r2SCAN + spin-orbit coupling gives Y3AlVS7 (P6_3, No. 173) an orbital moment of V for c-axis magnetisation of -0.020 μ_B and a m_orb(V) for M ∥ a of -0.020 μ_B. r2SCAN meta-GGA gives Cu3NbSe2S2 (Cmm2) (remark: signs depend on the cell's orientation) a clamped-ion electro-optic coefficient r51 of -1.00 pm/V, a clamped-ion electro-optic coefficient r13 of -0.97 pm/V, a clamped-ion electro-optic coefficient r23 of 0.82 pm/V, a clamped-ion electro-optic coefficient r42 of 0.82 pm/V and a clamped-ion electro-optic coefficient r33 of 0.66 pm/V. r2SCAN+rVV10 predicts that ReTeSCl4 (I-4, No. 82) has a calculated energy gap of 2.64 eV. r2SCAN+rVV10 predicts that SrPtAuBi2 (P2_1/m, No. 11) has a R(450 nm) of 47 %, a R(550 nm) of 51 %, a R(633 nm) of 50 % and a R(650 nm) of 49 %. r2SCAN meta-GGA gives WC-type TaN a specific heat c at room temperature of 0.192 J/g·K. r2SCAN with HSE06 band edges gives an Au(Li) center in LiAuF4 (C2/c, No. 15) (remark: further charges may be stable) a number of unpaired electrons in the +2 charge state of 2, a number of unpaired electrons in the +1 charge state of 1 and a number of unpaired electrons in the 0 charge state of 0.00. SG4 predicts that In2Ga2AsSb3 (Pmm2, No. 25) (-2% biaxial strain in the (100) plane) has a softest optical mode frequency at q = 0 (negative if unstable) of 31.61 cm-1. B3LYP predicts that cubic SiP2O7 (Pa-3, No. 205) has a calculated energy gap of 8.08 eV. HSE06 + spin-orbit coupling predicts that holes in BaAu2SiS4 (I222) has a thermopower S with 1e+18 carriers/cm³ at room temperature of 410 uV/K, a thermopower S with 1e+19 carriers/cm³ at room temperature of 217 uV/K and a thermopower S with 1e+20 carriers/cm³ at room temperature of 70 uV/K. r2SCAN+SOC predicts that a V(Mo)^× center in ordered W0.5Mo0.5Rh (Pmm2, No. 25) (32-atom cell) has an electronic density of states near the Fermi level (within about 0.4 eV) of 0.803 states/eV per atom. r2SCAN+DMFT at 600 K with J = 1.4 eV and a fixed double counting, paramagnetic, with an assumed rate for phonons gives Zr2MnFe3 (R-3m) (j: 1.4, double counting: fixed, bands: r2scan, kelvin: 600) a DMFT resistivity in the paramagnetic state at 600 K of 137 μΩ·cm and a paramagnetic-state thermoelectric power at 600 K from dynamical mean-field theory of -2 uV/K. r2SCAN with HSE06 band edges predicts that a Cl(O) center in Ba3Sc(CO3)F7 (Cmcm, No. 63) (site 8g at 0.1 0.59 0.25, in the growth that favours it most) (remark: further charges may be stable) has a formation energy at the VBM for charge state 0 of 3.14 eV and a formation energy at the VBM for charge state -1 of 6.72 eV.